Calculated properties

When Nb4B2SnSb (space group P-6m2) is calculated with WC, the cell volume V (Z = 1) is 128.9 Å³.

We ran r²SCAN+rVV10 on CsH3 (space group R3m) and found that its conventional cell volume (hexagonal axes) is 243.6 Å³ and its number of atoms in the cell is 12.

We ran r²SCAN+rVV10 on Hf2Se3 (space group Cc) and found that its cell volume is 888.8 Å³ and its number of formula units Z is 8.

When lanarkite-type Pb2MoO5 is calculated with rev-vdW-DF2, the volume of the unit cell is 561.3 Å³ and the number of atoms in the cell is 32.

When B2 MgAg (space group Pm-3m) is calculated with r2SCAN, the cell volume V (Z = 1) is 35.92 Å³.

We ran r2SCAN on Fe6CoGe (space group C2/m) and found that its volume of the unit cell is 189.3 Å³ and its number of atoms in the cell is 16.

When LaInI (space group P-3m1) is calculated with vdW-DF-cx, the volume of the conventional unit cell (6 atoms) is 213.8 Å³.

When Zn2CdHgS3Se (space group Pm) is calculated with Stillinger-Weber (force field), the cell volume is 185.0 Å³, the number of formula units Z is 1 and the volume per atom is 23.12 Å³.

We ran PBE on Ce3Pd3Bi4 (space group I-43d) and found that its unit cell volume (Z = 4) is 1020 Å³ and its volume per atom is 25.51 Å³.

We ran PBE on Ce2Ti2Sn2N (space group I4/mmm) and found that its volume of the conventional unit cell (Z = 2) is 301.8 Å³.

We ran r2SCAN on AlRh2NiC (space group P4/mmm) and found that its unit cell volume is 60.28 Å³, its number of atoms in the cell is 5 and its volume per atom is 12.06 Å³.

We ran r2SCAN on BaAg2Sn2 (space group I4/mmm) and found that its unit cell volume (10 atoms) is 272.2 Å³.

When Ru3Pt (space group Pm-3m) is calculated with PBEsol, the unit-cell volume (Z = 1) is 54.80 Å³ and the volume per atom is 13.70 Å³.

We ran r2SCAN on LiMgPdH6 (space group F-43m) and found that its conventional cell volume is 283.3 Å³ and its number of atoms in the cell is 36.

We ran r²SCAN+rVV10 on ZnGaAsI (space group P-3m1) and found that its unit cell volume (8 atoms) is 216.4 Å³.

When Hf2ZrS3Te3 (space group P3m1) is calculated with r²SCAN+rVV10, the volume of the conventional unit cell (9 atoms) is 237.8 Å³.

We ran r2SCAN on ZrCu (space group Pnma) and found that its unit cell volume (8 atoms) is 139.1 Å³.

When In5N2PAs2 (space group Imm2) is calculated with SevenNet-0 (machine-learned potential), the conventional cell volume (20 atoms) is 450.9 Å³.

When HgBe4S2Te3 (space group R3m) is calculated with PBEsol, the cell volume V (hexagonal axes, 30 atoms) is 622.8 Å³ and the volume per atom is 20.76 Å³.

When Ra3Ir(CN)3 (space group P63/m) is calculated with r2SCAN, the unit cell volume (20 atoms) is 463.4 Å³.

When ordered In0.8Al0.2Sb (space group Imm2) is calculated with PBEsol, the cell volume V is 668.6 Å³ and the number of atoms in the cell is 20.

We ran PBE+D3(BJ) on HfSn2Se6 (space group C2/m) and found that its unit-cell volume is 456.0 Å³ and its number of formula units Z is 2.

When Al(OH)3 (space group P2_12_12_1) is calculated with r2SCAN, the conventional cell volume is 187.3 Å³ and the number of atoms in the cell is 28.

When HgMg2Zn2SeTe4 (space group Cm) is calculated with r2SCAN, the volume of the conventional unit cell is 1223 Å³ and the number of formula units Z is 4.

We ran r2SCAN on WPt3Zn2 (space group P4/mmm) and found that its cell volume V (6 atoms) is 87.42 Å³.

When Cu2VSe3S (space group Cm) is calculated with rev-vdW-DF2, the unit cell volume is 311.8 Å³ and the number of atoms in the cell is 14.

We ran r²SCAN+rVV10 on NpBr2Cl3 (space group Imm2) and found that its volume of the unit cell (Z = 2) is 470.6 Å³ and its volume per atom is 39.22 Å³.

We ran SevenNet-l3i5+D3(BJ) (machine-learned potential) on CsLiTeBr5Cl (space group P1) and found that its unit cell volume is 331.2 Å³ and its number of formula units Z is 1.

When Ge2Si3C3Sn2 (space group R3m) is calculated with PBEsol, the cell volume (hexagonal axes) is 482.1 Å³, the number of formula units Z is 3 and the volume per atom is 16.07 Å³.

When SrTiO3 (space group P4mm) is calculated with PBEsol (remark: doubtful), the unit cell volume is 59.20 Å³, the number of atoms in the cell is 5 and the volume per atom is 11.84 Å³.

When Mn3Si2Se6 (space group P-31c) is calculated with r2SCAN, the cell volume (Z = 2) is 494.6 Å³ and the volume per atom is 22.48 Å³.

We ran r2SCAN on HfSi2O6 (space group C2) and found that its unit cell volume is 273.8 Å³ and its number of atoms in the cell is 18.